Simulation summary

Task: estimate the PBE result for GeSn5N8 (Pm).
Answer: cell volume 226.2 Å³ and number of atoms in the cell 14

Q: What does r2SCAN give for KTP-type potassium germanyl phosphate?
A: The cell volume (Z = 8) is 801.3 Å³.

Q: What does BLYP give for AlB2-type VB2 (P6/mmm)?
A: The cell volume is 24.27 Å³ and the number of formula units Z is 1.

Q: What does LAK give for Pd₂PtZn₂O₈ (C2/m, monoclinic)?
A: The cell volume (Z = 2) is 306.8 Å³ and the volume per atom is 11.80 Å³.

Task: estimate the PBE+U result for Ba₂MnSeO₆ (R3̄m, rhombohedral).
Answer: cell volume (hexagonal axes) 844.2 Å³, number of formula units Z 6 and volume per atom 14.07 Å³

Q: What does PBE+D3(BJ) give for BiSbSeTe₂ (R3m, rhombohedral)?
A: The cell volume (hexagonal axes, Z = 3) is 457.7 Å³ and the volume per atom is 30.51 Å³.

Task: estimate the PBEsol result for LaPIn₂O₆ (P3̄m1, trigonal).
Answer: cell volume 140.8 Å³, number of formula units Z 1 and volume per atom 14.08 Å³

Q: What does GAM give for K₂PbW₂O₈ (R3̄m, rhombohedral)?
A: The cell volume (hexagonal axes) is 696.5 Å³ and the number of formula units Z is 3.